First-principles data

[r²SCAN+rVV10] Bi2CoNiZr2 [P-4m2, #115]: unit cell volume (Z = 1) = 118.5 Å³, volume per atom = 19.75 Å³